First-principles data

MgAg2Ga4 in Imm2 by DFT (r2SCAN) → V<sub>zz</sub>(Mg) 1.76 ×10²¹ V/m², EFG asymmetry parameter η at the Mg site 0.01, modulus of the magnesium nuclear quadrupole coupling e²Qq/h 8.47 MHz, max. NQR freq. (Mg) 2.54 MHz, V<sub>zz</sub>(Ga) -3.26 ×10²¹ V/m², EFG asymmetry parameter η at the Ga site 0.41
Sc3CoAl3Ge2 in P-62m by SevenNet-l3i5 (machine-learned potential) → bulk modulus 104 GPa
Al<sub>3</sub>PdZr<sub>2</sub> in #194 by DFT (r2SCAN) → unscreened plasma energy of the conduction electrons 3.40 eV, lowest of the three principal unscreened plasma energies 2.92 eV, lowest plasmon frequency 16.85 eV, solar absorptance α<sub>s</sub> (opaque) 44 %, visible light transmittance of a 10 nm film 25 %, energy width ΔE of the hyperbolic window 0.00 eV
ZrSiS<sub>4</sub> in #141, P = 2 GPa by GW (G0W0@PBE) → calculated VBM–CBM gap 2.62 eV
Zn<sub>2</sub>TeS in #8 by DD-r²SCANH with spin-orbit coupling → difference between the lowest direct and fundamental band gaps (E<sub>dir</sub> − E<sub>g</sub>) in DD-r2SCANH 0.00 eV
MoPt3Zn2 in P4/mmm by DFT (LDA) → calculated VBM–CBM gap 0.00 eV
TaScBa<sub>2</sub>S<sub>6</sub> in #14 by HSE06 with spin–orbit coupling → Seebeck coefficient along the most conductive principal axis at 900 K without doping -607 μV/K, thermoelectric power of the undoped crystal along its second-best conducting axis at 900 K -587 μV/K, 900 K undoped thermopower along the axis of third-highest σ -568 μV/K
GaZn<sub>3</sub>Au<sub>4</sub>Ba<sub>2</sub> in #115 by WC → DOS within ~0.2 eV of E<sub>F</sub> 0.446 states/eV per atom
Zr3Ti4As4 in Immm by DFT (r2SCAN) → unscreened plasma energy of the conduction electrons 2.78 eV, lowest of the three principal unscreened plasma energies 2.64 eV, lowest plasmon frequency 18.82 eV, solar absorptance α<sub>s</sub> (opaque) 47 %, visible light transmittance of a 10 nm film 26 %, energy width ΔE of the hyperbolic window 0.00 eV
ZnHg<sub>2</sub>Be<sub>3</sub>S<sub>6</sub> in #156 by DFT (r2SCAN) → cell length a 3.692 Å, cell length c 19.02 Å, ρ 5.073 g/cm^3, mean distance to the closest neighbouring atom 2.215 Å, shortest Hg–neighbor distance in the first coordination shell 2.445 Å, longest Hg bond length in the first coordination shell 2.524 Å
Bi<sub>2</sub>Se<sub>2</sub>S in #160, Sm substituting for Bi, Wyck. 3a, frac. coords. 0 0 0.2, most defect-favoring growth limit by r²SCAN+rVV10 with HSE06 band edges → defect formation energy with E<sub>F</sub> halfway between the VBM and CBM 0.40 eV
Al<sub>2</sub>GaMn in #139 by DFT (r2SCAN) → largest atom-resolved magnetic moment 3.19 μB, saturation magnetization 0.00 T, Fermi-level spin polarization magnitude 0.00 %, energy gain of the FM state over the most stable alternative spin configuration -95 meV per magnetic atom